Task: estimate the r2SCAN meta-GGA result for RbC6O2Br4 [P212121].
Answer: second-order elastic constant C11 13.0 GPa, second-order elastic constant C12 6.9 GPa, second-order elastic constant C13 8.2 GPa, second-order elastic constant C22 9.3 GPa, second-order elastic constant C23 4.3 GPa and second-order elastic constant C33 26.7 GPa

Task: estimate the r2SCAN meta-GGA result for Al4Pt2Ru [R-3m].
Answer: second-order elastic constant C11 315 GPa, second-order elastic constant C12 117 GPa, second-order elastic constant C13 112 GPa, second-order elastic constant C33 309 GPa, second-order elastic constant C44 88.4 GPa and second-order elastic constant C14 -3.8 GPa

Task: estimate the r2SCAN meta-GGA result for magnesium chromate [Cmcm].
Answer: second-order elastic constant C44 47.1 GPa, second-order elastic constant C55 57.2 GPa and second-order elastic constant C66 41.1 GPa

Q: What does r²SCAN+U give for PtMn2BiO8 [Cmmm]?
A: The second-order elastic constant C44 is 55.2 GPa, the second-order elastic constant C55 is 133 GPa and the second-order elastic constant C66 is 29.6 GPa.

Task: estimate the r2SCAN meta-GGA result for Ti4O [Pmmm].
Answer: second-order elastic constant C44 76.7 GPa, second-order elastic constant C55 105 GPa and second-order elastic constant C66 87.7 GPa

Q: What does r²SCAN+rVV10 give for ordered AgAlTe1.5S0.5 [C2]?
A: The second-order elastic constant C46 is -0.7 GPa.

Q: What does r2SCAN meta-GGA give for ZrMnCuS4 [Imma]?
A: The second-order elastic constant C44 is 42.1 GPa, the second-order elastic constant C55 is 37.1 GPa and the second-order elastic constant C66 is 17.1 GPa.

Task: estimate the r²SCAN+U result for VPrO3 [P21/c].
Answer: second-order elastic constant C46 -4.2 GPa

Q: What does r2SCAN meta-GGA give for MnAu6 [P4/mmm]?
A: The second-order elastic constant C11 is 147 GPa, the second-order elastic constant C12 is 122 GPa, the second-order elastic constant C13 is 110 GPa, the second-order elastic constant C33 is 159 GPa, the second-order elastic constant C44 is 39.3 GPa and the second-order elastic constant C66 is 45.1 GPa.

Q: What does r2SCAN meta-GGA give for Na2SiAs2 [Ibam]?
A: The second-order elastic constant C44 is 6.8 GPa, the second-order elastic constant C55 is 12.5 GPa and the second-order elastic constant C66 is 16.3 GPa.

Task: estimate the r²SCAN+rVV10 result for PaLi2Cs2Se4 [C2/m].
Answer: second-order elastic constant C46 1.6 GPa

Task: estimate the r²SCAN+rVV10 result for Rb2PtS2 [Immm].
Answer: second-order elastic constant C44 16.8 GPa, second-order elastic constant C55 11.1 GPa and second-order elastic constant C66 31.4 GPa